According to r²SCAN, Sn₄IrRh₃Sr₂ (P-4m2) has a shear modulus of 32.0 GPa, a Young's modulus E of 87.0 GPa, a Poisson's ratio of 0.36, a ρ of 8.63 g/cm³, a bulk modulus −V(∂P/∂V) of 103 GPa and an elastic anisotropy index Aᵁ of 0.16. At the r2SCAN+rVV10 level, WSe₂(0001) [P6₃/mmc] covered by MgGeP₂(001) [I-42d] shows a work of separation of 0.306 J m⁻², a minimum distance across the interface d_min of 3.09 angstrom and an interface dipole potential of 0.0992 eV. At the r2SCAN+rVV10 level, C₆H₁₂O₂ (P-1) shows an electron effective mass m_e* at 10° to [110] of 3.1 m_e and an electron effective mass m_e* at 16° to [1−10] of 9.3 m_e. According to r²SCAN, ilmenite-type zinc metagermanate has an a-axis thermal pressure coefficient at 300 K of 4.6 MPa/K, a b-axis thermal pressure coefficient at 300 K of 4.6 MPa/K and a ∂P_c/∂T at constant strain at 300 K of 4.7 MPa/K. At the r²SCAN level, Au₆Pd₅Zr (Cmmm) shows a nearest-neighbour bond length d(Zr–Pd) of 2.81 angstrom and a nearest-neighbour bond length d(Pd–Au) of 2.83 angstrom. At the r2SCAN+rVV10 level, SrTl₂Te₂ (R-3m) shows a ⟨V_Bader⟩(Tl) of 31.7 Å³, a ⟨V_Bader⟩(Sr) of 20.9 Å³ and a ⟨V_Bader⟩(Te) of 47.9 Å³. At the r²SCAN level, the (101) surface of BaCu5AgP2 (P4/mmm) (ending in P over Cu and, on the other side, ending in Cu over Ag) shows a surface energy γ̄ (mean of top and bottom surfaces) of 0.91 J m⁻² and a mean tensile surface stress τ (in-plane average) of 0.9 N/m. According to r2SCAN and r2SCAN+rVV10, ScSb3Te6 (R-3m) has a static dielectric constant ε_0 of 55.0. According to r2SCAN shifted to the HSE06 gap + SOC, lead hydroxyiodide (Pnma) has a zero-frequency electronic refractive index of 2.37, a high-frequency relative permittivity of 5.62, an index of refraction at 589 nm of 2.56, a birefringence in the long-wavelength limit of 0.125, a birefringence at 589 nm of 0.175 and an Abbe number (ν_d) of 8.9. According to r²SCAN, Zr3N4 (Pnma) (at 300 K) has a median speed of the phonons responsible for heat conduction along the easiest heat-flow direction of 2.4 km s⁻¹ and a median lifetime of phonons carrying heat along the best-conducting direction of 3.2 ps. According to r2SCAN+rVV10, YbO₂H₂Cl (P2₁/m) (at 300 kelvin) has a median mean free path of heat-carrying phonons of 24 nm, a median velocity of the phonons responsible for heat conduction of 2.2 km s⁻¹ and a median τ_ph (heat carriers) of 9.9 ps. At the r2SCAN + SOC level, p-type transport in indium(I) iodide (Cmcm) shows a S (600 K, doping 1e+18 cm⁻³) of 525 μV/K, a S (600 K, doping 1e+19 cm⁻³) of 330 μV/K, a S (600 K, doping 1e+20 cm⁻³) of 160 μV/K and a S (600 K, doping 1e+21 cm⁻³) of 50 μV/K.